| Compound | Theory | Result |
|---|---|---|
| SnS/MoSi2N4 bilayer | r2SCAN+rVV10 with HSE06 band edges | conduction band step from MoSi2N4 to SnS 0.715 eV |
| CdI2 on Cu2WS4 | r2SCAN+rVV10 with HSE06 band edges | conduction band step from Cu2WS4 to CdI2 0.325 eV |